Computed values

Li₂H₆PtO₆ (P-3), -0.75% biaxial strain in the (0001) plane by r2SCAN+D3(BJ) (remark: without LO-TO splitting) => highest zone-center phonon 3568 cm-1
NiC2O4 (P21/c) by MS-PBEl => magnetic moment 0.00 μB/atom
SrIn2PaCl8 (Pmmm) by r2SCAN+rVV10 => largest spin moment within a sphere 0.93 μB
Ca₃CoIrO₆ (C2/c) by r2SCAN+U => vibrational free energy (50 K) 57 meV/atom, vibrational free energy (100 K) 55 meV/atom, vibrational free energy (200 K) 45 meV/atom, vibrational free energy (298 K) 26 meV/atom, vibrational free energy (600 K) -69 meV/atom, vibrational free energy (1000 K) -252 meV/atom
AgZnGa₂ (Pmna) by DFT-r2SCAN => states at the Fermi level 0.30 per eV per atom
ScCo4Al (F-43m), Cu substituting for Co, 1 in 16 by DFT-PBEsol (remark: doubtful) => net spin moment of the cell 11.58 μB
Ba₂CuAgAu₆ (C2/m) by DFT-r2SCAN => resistivity times mean free path along worst axis 57.4 ×10⁻¹⁶ Ω m²
La₆Ir₂O(001) surface (P2₁/c), terminated by a half-occupied layer of O over 2 La by DFT-r2SCAN => surface energy 0.75 J/m2
Co₂Rh₉Ir (P4/mmm) by DFT-r2SCAN => states at Fermi level with spin-orbit coupling 0.97 per eV per atom, cohesive energy with spin-orbit coupling 5.23 eV/atom
Cu3(SeO3)2Br2 (C2/m) by r2SCAN+rVV10 shifted to the HSE06 gap => onset of direct absorption at 1 per μm 2.96 eV, theoretical onset above band gap 0.24 eV, onset of direct absorption at 10 per μm 3.02 eV, direct absorption at 589 nm 0.00 per μm, efficiency of an ideal solar cell 0.5 μm thick by direct absorption 4.9 %
PbUS₃ (Pnma) by r2SCAN+rVV10 => formation energy -1.30 eV/atom
HfCo₄Al (F-43m) by DFT-r2SCAN => density 9.54 g/cm³, energy above competing phases 93 meV/atom, cohesive energy 5.09 eV/atom, states at Fermi level 1.06 per eV per atom
ordered SnBr₀.₅Cl₁.₅ (C2/m) by r2SCAN+rVV10 => volume 31.4 Å³/atom
CsAu (Pm-3m), at 2 GPa by DFT-PBEsol => theoretical band gap 0.61 eV [observed: CsAu (CsCl type, Pm-3m) at ambient pressure: optical gap 2.6 eV (298 K)]
C₁₈H₂₀N₄ (P-1) by r2SCAN+rVV10 => gap slope with pressure -155 meV/GPa, theoretical gap slope with log volume 1.52 eV, theoretical least direct gap slope with log volume 1.45 eV, hydrostatic bulk modulus 9.8 GPa
Ia-3d Y3Al5O12(110) on Fm-3m PbS(110) by r2SCAN+rVV10 => shortest distance across 2.18 Å
Na₃TeO₃F₃ (R3) by DFT-r2SCAN => volume 13.3 Å³/atom
Pd2Pt5Sb (Pbam) by DFT-r2SCAN => states at the Fermi level per eV per atom of its element (Pd 4d) 0.70, states at the Fermi level per eV per atom of its element (Pt 5d) 0.80, states at the Fermi level per eV per atom of its element (Sb 5s) 0.13, states at the Fermi level per eV per atom of its element (Sb 5p) 0.24
V₃W₅ (Im-3m), -2.4% uniaxial strain along [111] by PBEsol+DMFT => largest lasting moment of a d shell in the paramagnet 0.074 μB, largest instantaneous moment of a d shell 1.779 μB, mass enhancement of the quasiparticles 1.088
Ca₄H₆BrCl (C2/m) by PET-OMat-S (machine-learned potential) => bulk modulus 43 GPa
Zn₂SiS₄ (I-42m) by r2SCAN+rVV10 => density 3.36 g/cm³, energy above competing phases -2 meV/atom, cohesive energy 3.79 eV/atom
Sr₃BN₃ (P4/mmm), O_N, site 1c at 0.5 0.5 0, in the growth that favours it most by r2SCAN with HSE06 band edges (remark: further charges may be stable) => formation energy with Fermi level at valence band top (charge +1) -1.06 eV
YCuGe (P6₃/mmc) by DFT-r2SCAN => plasma energy 2.6 eV, root mean square Fermi speed 0.37 ×10⁶ m/s, coupling weighted logarithmic mean phonon energy 12 meV, coupling weighted root mean square phonon energy 15 meV, lambda times mean square phonon energy 74 meV², phonon energy below which half of lambda lies 12 meV
Ba₂Pd₆GaSi (C2/m) by DFT-r2SCAN => elastic constant (C11) 125 GPa, elastic constant (C12) 68.2 GPa, elastic constant (C13) 65.6 GPa, elastic constant (C22) 116 GPa, elastic constant (C23) 72.0 GPa, elastic constant (C33) 118 GPa